DFT results

* CrSi2 (Fddd), at 600 K: r²SCAN lattice thermal conductivity within one 100 nm grain (a) 11 W/(m K), lattice thermal conductivity within one 100 nm grain (b) 8.9 W/(m K), lattice thermal conductivity within one 100 nm grain (c) 12 W/(m K)
* IrPtZnO6 (P-31c), absolute temperature 300 K: r²SCAN lattice thermal conductivity within one 100 nm grain (a) 5.4 W/(m K), lattice thermal conductivity within one 100 nm grain (b) 5.4 W/(m K), lattice thermal conductivity within one 100 nm grain (c) 2.6 W/(m K)